Computed values

We ran PBE+SOC on rock salt lead(II) telluride (Fm-3m) and found that its volume of the unit cell is 283.0 Å³ and its number of formula units Z is 4.
When K3OsN3 (P6_3/m) is calculated with r²SCAN, the unit cell volume is 321.4 Å³ and the number of formula units Z is 2.
When KNa3H2O2Cl2 (Pm) is calculated with MACE-MPA-0 (machine-learned potential), the unit-cell volume is 175.2 Å³, the number of atoms in the cell is 10 and the volume per atom is 17.52 Å³.
When Pt2In (P63/mmc) is calculated with HSE, the volume of the unit cell is 101.1 Å³ and the number of formula units Z is 2.
We ran PET-OMat-S (machine-learned potential) on MnZn (Pm-3m) and found that its volume of the unit cell (Z = 1) is 27.22 Å³ and its volume per atom is 13.61 Å³.
When LiTh2Co3 (P6_3/mmc) is calculated with r²SCAN, the volume of the unit cell is 205.3 Å³, the number of atoms in the cell is 12 and the volume per atom is 17.11 Å³.
We ran r2SCAN+rVV10 on K2PdAs2Se6 (P-3) and found that its volume of the unit cell is 293.9 Å³ and its number of formula units Z is 1.
We ran GGA-PBEsol on Ti2Fe2Co2AlGa (P-4m2) and found that its unit cell volume is 94.21 Å³, its number of atoms in the cell is 8 and its volume per atom is 11.78 Å³.
When LiBa4CuC2O10 (I-42m) is calculated with GGA-PBEsol, the unit cell volume is 493.9 Å³, the number of formula units Z is 2 and the volume per atom is 13.72 Å³.
We ran r²SCAN on OsSi7 (R-3) and found that its cell volume V (hexagonal axes, Z = 3) is 386.9 Å³ and its volume per atom is 16.12 Å³.
When RbBC8 (Ama2) is calculated with r2SCAN+rVV10, the unit cell volume (Z = 8) is 1118 Å³.
We ran HSE on ScRhCuSi (F-43m) and found that its volume of the unit cell is 228.3 Å³ and its number of atoms in the cell is 16.
When LaAl3O6 (C2/c) is calculated with HSE, the unit cell volume is 522.8 Å³, the number of formula units Z is 4 and the volume per atom is 13.07 Å³.
We ran r2SCAN+rVV10 on ScNbO2F4 (Amm2) and found that its unit-cell volume (16 atoms) is 252.5 Å³ and its volume per atom is 15.78 Å³.
When copper (Cu) is calculated with PBE+D3(BJ), the unit cell volume (4 atoms) is 46.13 Å³ and the volume per atom is 11.53 Å³.
When RbKMgCl4 (I4mm) is calculated with GGA-PBEsol, the volume of the conventional unit cell (14 atoms) is 385.6 Å³.